DFT results

| formula | space group | method | 589 nm reflectivity [%] | refractive index at 589 nm | extinction coefficient κ (λ = 589 nm) | refractive index at 193 nm | extinction coefficient κ (λ = 193 nm) |
|---|---|---|---|---|---|---|---|
| B2 NiTi | Pm-3m | TPSS | 36.60 | 3.360 | 1.480 | 1.084 | 1.864 |